Simulation summary

CaS(100)/In6S7(101) by r2SCAN+rVV10 => interface separation energy 0.484 J/m2, smallest cross-interface atomic separation 2.56 Å, interface dipole barrier -0.775 eV
Xe(110)/Sr3SiO5(110) by r2SCAN+rVV10 => interface separation energy 0.182 J/m2, smallest cross-interface atomic separation 3.39 Å, interface dipole barrier -0.0218 eV
WC(10-10)/Ge2As2Te5(0001) by r2SCAN+rVV10 (remark: this method failed a lab check: work of separation) => interface separation energy 0.683 J/m2
P4/nmm LaOCl(001) on Immm Sr2PdO3(001) by r2SCAN+rVV10 => interface separation energy 0.449 J/m2, smallest cross-interface atomic separation 2.96 Å, interface dipole barrier 0.499 eV